{"formula": "orthorhombic niobium monosulfide (NbS)", "sg": "Pnma, #62", "xc": "DFT (r2SCAN)", "hull distance [meV atom⁻¹]": 45, "energy of cohesion [eV atom⁻¹]": 5.80, "total density of states (TDOS) at EF [per eV per atom]": 0.67, "bare electronic specific heat coefficient γ [mJ/(mol K²)]": 3.14, "theoretical density [g cm⁻³]": 6.47}
{"formula": "tetragonal ordered HfPtCuIn0.5Al0.5", "sg": "P-4m2, #115", "xc": "DFT (r2SCAN)", "hull distance [meV atom⁻¹]": 39, "energy of cohesion [eV atom⁻¹]": 5.44, "total density of states (TDOS) at EF [per eV per atom]": 0.36, "bare electronic specific heat coefficient γ [mJ/(mol K²)]": 3.36, "theoretical density [g cm⁻³]": 12.95, "DFT+SOC formation energy [eV atom⁻¹]": -0.708}
{"formula": "D0a TaNi3", "xc": "DFT (r2SCAN)", "heat capacity Cv at 50 K [J/(mol K)]": 19.2, "heat capacity Cv at 100 K [J/(mol K)]": 56.4, "heat capacity Cv at 200 K [J/(mol K)]": 85.2, "heat capacity Cv at 298 K [J/(mol K)]": 92.8, "heat capacity Cv at 600 K [J/(mol K)]": 98.0, "heat capacity Cv at 1000 K [J/(mol K)]": 99.2}
{"formula": "MnIr2Te6", "sg": "C2/m", "xc": "DFT (r2SCAN)", "hull distance [meV atom⁻¹]": 60, "energy of cohesion [eV atom⁻¹]": 3.78, "total density of states (TDOS) at EF [per eV per atom]": 0.38, "bare electronic specific heat coefficient γ [mJ/(mol K²)]": 8.10, "theoretical density [g cm⁻³]": 8.84, "DFT+SOC formation energy [eV atom⁻¹]": -0.312}
{"formula": "monoclinic lanthanum dititanate (La2Ti2O7)", "sg": "C2/m, #12", "xc": "DFT (PBEsol)", "minimum optical phonon frequency ω_min at the Γ point (imaginary modes negative) [cm^-1]": 78.21, "average high-frequency dielectric constant": 4.199, "average linear CTE at room temperature [10⁻⁶/K]": -0.577, "thermodynamic Grüneisen parameter γth at room temperature": -0.072, "Cp at room temperature [J/(mol K)]": 215.6, "S at 298.15 K [J/(mol K)]": 252.9}
{"formula": "orthorhombic ordered In0.2Ga0.2Al0.6Sb", "sg": "Imm2, #44", "xc": "DFT (PBEsol)", "minimum optical phonon frequency ω_min at the Γ point (imaginary modes negative) [cm^-1]": 36.44, "average linear CTE at room temperature [10⁻⁶/K]": 3.600, "thermodynamic Grüneisen parameter γth at room temperature": 0.430, "Cp at room temperature [J/(mol K)]": 46.60, "S at 298.15 K [J/(mol K)]": 74.82}
{"formula": "hexagonal Zr3RhAl3Sn2", "sg": "P-62m, #189", "xc": "PBEsol+DMFT", "Sommerfeld parameter γ [mJ/(mol K²)]": 23.508}
{"formula": "tetragonal Cu2HgO4", "sg": "I4_1/a, #88", "xc": "DFT (r2SCAN)", "heat capacity Cv at 50 K [J/(mol K)]": 27.3, "heat capacity Cv at 100 K [J/(mol K)]": 61.6, "heat capacity Cv at 200 K [J/(mol K)]": 108.5, "heat capacity Cv at 298 K [J/(mol K)]": 135.1, "heat capacity Cv at 600 K [J/(mol K)]": 162.4, "heat capacity Cv at 1000 K [J/(mol K)]": 170.1}